Simulation summary

baddeleyite-type TaNO / GGA-PBE / unit cell volume: 130.7 Å³ / number of formula units Z: 4
Ag1 In1 O6 Sn2 [I-42m] / GGA-PBE / cell volume (Z = 2): 257.2 Å³ / volume per atom: 12.86 Å³
Pt5 Rh1 [P-62m] / r²SCAN / conventional cell volume: 90.89 Å³ / number of formula units Z: 1
Ti2Ni [I4/mmm] / SCAN / volume of the conventional unit cell: 86.12 Å³ / number of atoms in the cell: 6 / volume per atom: 14.35 Å³
Ba1 O6 Rh1 W1 [P312] / r²SCAN / volume of the conventional unit cell: 136.9 Å³ / number of formula units Z: 1
Au2 Ba1 H2 S2 Sr1 [P4mm] / r²SCAN / unit cell volume: 156.3 Å³ / number of atoms in the cell: 8
Al1 Fe2 Ti1 [Fm-3m] / r²SCAN / conventional cell volume (16 atoms): 197.9 Å³
C1 Sn1 [R-3m] / r2SCAN+rVV10 / unit-cell volume (hexagonal axes): 391.2 Å³ / number of atoms in the cell: 24
Al1 Ga1 In2 Te4 [I-42m] / GGA-PBEsol / unit-cell volume: 459.5 Å³ / number of formula units Z: 2
La1 O6 Sn2 Ta1 [C2/m] / GGA-PBEsol / unit cell volume: 306.5 Å³ / number of atoms in the cell: 20
In1 P1 S1 Si1 [Pmn2_1] / r2SCAN+rVV10 / unit cell volume (8 atoms): 165.8 Å³
Fe3 Mn1 [P4/mmm] / r²SCAN / unit cell volume (4 atoms): 48.56 Å³
NiGeTeO6 [P42nm] / r2SCAN+U / volume of the unit cell (Z = 2): 184.7 Å³ / volume per atom: 10.26 Å³
Cu1 Pd2 Ta1 [Fmmm] / r²SCAN / unit cell volume: 233.1 Å³ / number of formula units Z: 4
LaNi2Ge2 [I4/mmm] / HSE / cell volume V (10 atoms): 172.4 Å³
argyrodite Cu8SiS6 / r²SCAN / conventional cell volume: 462.3 Å³ / number of formula units Z: 2 / volume per atom: 15.41 Å³
In1 O4 Os1 [I4_1md] / r²SCAN / unit cell volume (Z = 4): 283.9 Å³
AlB2-type MgB2 / PET-OMAD-S (machine-learned potential) / unit cell volume (3 atoms): 28.44 Å³
wolframite-type NiWO4 / r2SCANh / conventional cell volume: 126.8 Å³ / number of atoms in the cell: 12
In4 Ni1 Pd2 [R-3m] / r²SCAN (remark: doubtful: two programs disagree under PBEsol) / conventional cell volume (hexagonal axes, Z = 3): 424.5 Å³ / volume per atom: 20.22 Å³
Al5 Ga1 Sb6 [P-4m2] / r2SCAN+rVV10 / unit-cell volume: 350.5 Å³ / number of atoms in the cell: 12 / volume per atom: 29.21 Å³
Al1 In1 P1 Sb1 [Pmm2] / GGA-PBEsol / unit cell volume (4 atoms): 107.9 Å³
Al3 Ni1 Rh2 Y3 [P-62m] / GGA-PBEsol / volume of the conventional unit cell: 163.7 Å³ / number of formula units Z: 1
Na2H2SbCl [Pm] / GGA-PBE / unit-cell volume: 139.9 Å³ / number of formula units Z: 1 / volume per atom: 23.32 Å³
Ga1 N1 Sc3 [Pm-3m] / GGA-PBEsol / unit cell volume (Z = 1): 81.75 Å³
Ge1 Rb2 Te3 [C2/m] / r2SCAN+rVV10 / volume of the unit cell: 980.6 Å³ / number of formula units Z: 4
B3 N6 Na1 Sr4 [Im-3m] / rVV10 / conventional cell volume: 434.3 Å³ / number of atoms in the cell: 28 / volume per atom: 15.51 Å³
Cl1 I2 La1 [Cmcm] / r2SCAN+rVV10 / unit cell volume (Z = 4): 581.4 Å³ / volume per atom: 36.34 Å³
C12H8Cl2N2O4S [P-1] / r2SCAN+rVV10 / unit cell volume (58 atoms): 674.5 Å³ / volume per atom: 11.63 Å³
S8 Sn1 W2 [P-3m1] / rev-vdW-DF2 / unit-cell volume (11 atoms): 290.1 Å³ / volume per atom: 26.37 Å³
Mg2ZrCu [P4/mmm] / r²SCAN / cell volume: 74.65 Å³ / number of atoms in the cell: 4
Ba1 O6 Sr1 Te1 Zn1 [F-43m] / revTPSS / unit-cell volume: 528.6 Å³ / number of atoms in the cell: 40